Computed values

crystal & symmetry & system & theory & κ$_L$ along a in a single 100 nm grain [W/m-K] & intragranular κ$_{lat}$ along the b axis (grain size 100 nm) [W/m-K] & phonon thermal conductivity in the c direction inside one 100 nm grain [W/m-K] \\
\hline
Mg$_5$NiO$_6$ & C2/m, No. 12 & for T = 600 K & r2SCAN+U & 8.6 & 7.9 & 8.4 \\